Simulation summary

When Hf2ZrCu6 (P6/mmm) is calculated with r2SCAN, the Drude plasma frequency is 4.35 eV, the vF,rms is 5.31 ×10⁵ m/s, the product of electrical resistivity ρ and carrier mean free path λ is 14.6 ×10⁻¹⁶ Ω m², the minimum plasma energy ħω_p is 4.20 eV, the maximum Drude plasma frequency is 4.63 eV and the electrical resistivity times electron mean free path (ρ·λ) for transport along the best axis is 12.4 ×10⁻¹⁶ Ω m². We ran r2SCAN+rVV10 on BaGaAs2 (C2/c) and found that its computed bandgap is 0.7 eV. We ran HSE06 on the (210) surface of Ag2CdGeS4 (Pna21) (ending in Ag over AgS, from the bulk band edges) and found that its surface IP is 6.3 eV. We ran r2SCAN+rVV10 on amorphous Ge20As19Se37S24 (remark: a learned potential made the glass) and found that its electronic dielectric constant is 6.47 and its relative permittivity εr (static) is 10.3. We ran r2SCAN+rVV10 on Mg (0001) on top of ErMg (100), lattice match 3 and found that its work per unit area to separate the interface into two free surfaces is 1.69 J m-2, its shortest distance across the interface is 3.13 Å and its interfacial contact potential is 0.729 eV. When Ba2Pd6GaP (R-3m) is calculated with r2SCAN, the αs (opaque sample) is 48 %, the visible transmittance T_vis at a film thickness of 10 nm is 28 %, the spectral width of the hyperbolic regime is 0.00 eV and the absorptive part ε2 of the interband dielectric function averaged from 800 to 2500 nm is 30. We ran r2SCAN with HSE06 band edges on zircon-type ScAsO4 (I41/amd) and found that its Fermi-level limit for hole doping measured upward from the top of the valence band is 1.47 eV and its n-type pinning energy below the conduction band minimum is 1.12 eV. Experimentally, ZnAs2 (P21/c) has a band gap of 0.92 eV. When ZnAs2 (I4122) is calculated with HSE06, the computed bandgap is 1.1 eV. We ran r2SCAN on PdAu3Zn4 (Pmma) and found that its absorptive part ε2 of the interband dielectric function averaged from 800 to 2500 nm is 18. We ran HSE06 on SrCaCd (P4/nmm) and found that its lowest optical-branch frequency at the BZ center (negative for an imaginary mode) is 55.13 cm-1. When the (111) surface of zinc-blende GeSi (Ge termination above Si, from the bulk band edges) is calculated with HSE06, the E_vac − E_CBM is 4.0 eV. We ran r2SCAN on Ag2Au3Zn6 (Cmmm) and found that its orbital-resolved DOS at EF for Ag 4d (eV⁻¹ per Ag atom) is 0.038, its orbital-resolved DOS at EF for Au 5d (eV⁻¹ per Au atom) is 0.066 and its orbital-resolved DOS at EF for Zn 3d (eV⁻¹ per Zn atom) is 0.004. We ran PET-OMat-S (machine-learned potential) on Hf3ZrIr4Sb4 (P-42m) and found that its compression modulus is 144 GPa. When electron transport in Cu2ZrTe2Se (C2/m) is calculated with HSE06 + SOC, the Seebeck coefficient (1e+19 cm⁻³ doping, 900 K) is -370 uV/K, the Seebeck coefficient (1e+20 cm⁻³ doping, 900 K) is -243 uV/K and the Seebeck coefficient (1e+21 cm⁻³ doping, 900 K) is -75 uV/K. When TiV2RuN2 (Imm2) is calculated with r2SCAN, the formation energy from the elements is -0.9 eV atom⁻¹. We ran r2SCAN+rVV10 shifted to the HSE06 gap on C4H4O4Pb (P21/c) and found that its n(589 nm) at 31° from c is 1.81, its refractive index along the b axis at 589 nm is 1.82 and its RI at 589 nm (vibration direction 47° from a) is 1.89.